crystal & space group & functional & result \\
\hline
rubidium copper calcium sulfide RbCuCaS$_2$ & Cmme, orthorhombic & PBEsol & volume of the conventional unit cell (Z = 4) 560.8 Å³ \\
tantalum molybdenum oxide TaMoO$_4$ & Pbcn, orthorhombic & HSE06 & unit-cell volume 270.0 Å³; number of atoms in the cell 24 \\
rock-salt NbC & Fm-3m, cubic & r2SCAN & unit cell volume 90.01 Å³; number of atoms in the cell 8; volume per atom 11.25 Å³ \\
lead cadmium sulfide PbCdS$_2$ & R-3m, rhombohedral & SevenNet-l3i5 (machine-learned potential) & cell volume (hexagonal axes) 285.7 Å³; number of formula units Z 3; volume per atom 23.80 Å³ \\
magnesium mercury telluride MgHg$_2$Te$_3$ & Cmc2$_1$, orthorhombic & optB86b-vdW & volume of the conventional unit cell (24 atoms) 841.3 Å³; volume per atom 35.05 Å³ \\
calcium palladium titanium oxide CaPd$_3$Ti$_4$O$_{12}$ & Im-3, cubic & r2SCAN & volume of the conventional unit cell (Z = 2) 420.8 Å³ \\
BeCuAgSnTe4 & I-4 & r2SCAN & cell volume V (16 atoms) 457.3 Å³ \\
Al2 Be18 C9 N2 & R3m, rhombohedral & r2SCAN & unit-cell volume (hexagonal axes, Z = 3) 671.5 Å³; volume per atom 7.220 Å³ \\
Na3 S2 Sb1 Se2 & Fmm2, orthorhombic & PBEsol & unit cell volume (32 atoms) 774.1 Å³; volume per atom 24.19 Å³ \\
cerium nickel germanide CeNi$_2$Ge$_2$ & I4/mmm, tetragonal & MACE-MPA-0 (machine-learned potential) & cell volume 166.6 Å³; number of atoms in the cell 10 \\
In1 Sb1 Te1 & P-3m1, trigonal & r2SCAN+rVV10 & volume of the conventional unit cell (6 atoms) 178.0 Å³ \\
Ti3TaNb2GeSi2 & Amm2 & vdW-DF2 & volume of the unit cell (18 atoms) 305.3 Å³ \\